First-principles data

We ran DFT-PBEsol on MoW2 (I4/mmm, tetragonal) and found that its conventional cell volume is 93.36 Å³ and its number of atoms in the cell is 6.
We ran optB86b-vdW on As3Si2Sn (C2/m, monoclinic) and found that its unit-cell volume (Z = 4) is 589.4 Å³.
We ran OFR2 on Hf4Ta4MnFe7 (P-43m) and found that its unit-cell volume is 230.6 Å³ and its number of formula units Z is 1.
When Ca2CdS2Se2Zn (C2, monoclinic) is calculated with DFT (r2SCAN), the unit cell volume is 450.4 Å³, the number of formula units Z is 2 and the volume per atom is 28.15 Å³.
When MoPt2-type Pt2V (Immm, orthorhombic) is calculated with DFT-PBEsol, the unit cell volume (6 atoms) is 85.06 Å³.
We ran DFT-PBEsol on HfO6Pb2Sn (Fm-3m, cubic) and found that its unit cell volume (Z = 4) is 548.8 Å³.
We ran DFT-PBE on Mo4Si3V (I4/mcm, tetragonal) and found that its unit cell volume is 450.2 Å³ and its number of atoms in the cell is 32.
When Ag2Pd3Sn (Cmmm, orthorhombic) is calculated with optB88-vdW, the volume of the conventional unit cell is 205.4 Å³, the number of formula units Z is 2 and the volume per atom is 17.11 Å³.
We ran r2SCAN+SOC on AlRh2Ta (P4/mmm, tetragonal) and found that its cell volume (4 atoms) is 57.61 Å³.
We ran DFT (r2SCAN) on BaHgIn (Imm2, orthorhombic) and found that its volume of the conventional unit cell (12 atoms) is 385.0 Å³.
We ran r2SCAN+rVV10 on AsMnNa (Pnma, orthorhombic) and found that its unit cell volume is 233.2 Å³ and its number of formula units Z is 4.
When HfZrVNi (P4mm) is calculated with DFT (r2SCAN), the volume of the unit cell (4 atoms) is 69.06 Å³.